DFT results

At the r2SCAN level, Ti2AuGa (P4/mmm) shows a states at Fermi level with spin-orbit coupling of 0.55 per eV per atom.
According to r2SCAN, Hf₂TiPd₂Cu₂As₄ (Pm) has a states at Fermi level with spin-orbit coupling of 0.38 per eV per atom.
At the r2SCAN level, Sr₂Pt₃AuSn₄ (P4̄m2) shows a states at Fermi level with spin-orbit coupling of 0.40 per eV per atom.
According to r2SCAN, GdAu (Cmcm) has a states at Fermi level with spin-orbit coupling of 0.62 per eV per atom.
At the r2SCAN level, HfTiCu₂Sn₄ (P4mm) shows a states at Fermi level with spin-orbit coupling of 0.56 per eV per atom.
According to r2SCAN, Y2Ir3Si5 (Ibam) has a states at Fermi level with spin-orbit coupling of 0.32 per eV per atom and a cohesive energy with spin-orbit coupling of 6.10 eV/atom.
According to r2SCAN+rVV10, PaSbTe (P4/nmm) has a states at Fermi level with spin-orbit coupling of 0.49 per eV per atom.
According to r2SCAN, TaPt₂ (I4/mmm) has a states at Fermi level with spin-orbit coupling of 0.40 per eV per atom and a cohesive energy with spin-orbit coupling of 6.73 eV/atom.